DFT results

Au₃LaO₆ (space group C2/c) by r2SCAN → volume of the conventional unit cell 1166 Å³, number of formula units Z 8
Ge8Si7C (space group Cm) by MS2 → volume of the conventional unit cell 636.3 Å³, number of atoms in the cell 32
Sn₄SbTe₇ (space group P3̄m1) by vdW-DF-cx → volume of the conventional unit cell (Z = 1) 375.4 Å³
V₂HfO₆ (space group Pbcn) by r2SCANh → volume of the conventional unit cell (36 atoms) 364.3 Å³
BiCuOTe (space group P4/nmm) by CHGNet 0.3.0 (machine-learned potential) → volume of the conventional unit cell (Z = 2) 159.2 Å³
YF3 (space group P-3c1) by r2SCAN → volume of the conventional unit cell 275.5 Å³, number of atoms in the cell 24
YFeO3 (space group R-3) by PBE → volume of the conventional unit cell (hexagonal axes) 344.9 Å³, number of atoms in the cell 30
Rh₃V (space group P6₃/mmc) by r2SCAN → volume of the conventional unit cell (8 atoms) 107.3 Å³